Simulation summary

Zn2Pt2Ca3As4 in No. 164
functional: DFT (r2SCAN)
plasma frequency: 3.78 eV
rms Fermi velocity: 6.30 ×10⁵ m/s
resistivity times mean free path: 25.7 ×10⁻¹⁶ Ω m²
lowest plasma frequency: 0.49 eV
highest plasma frequency: 4.61 eV
resistivity times mean free path along best axis: 17.3 ×10⁻¹⁶ Ω m²

YBa2B18 in No. 123
functional: DFT (r2SCAN)
plasma frequency: 3.00 eV
rms Fermi velocity: 8.17 ×10⁵ m/s
resistivity times mean free path: 46.1 ×10⁻¹⁶ Ω m²
lowest plasma frequency: 1.92 eV
highest plasma frequency: 3.42 eV
resistivity times mean free path along best axis: 36.2 ×10⁻¹⁶ Ω m²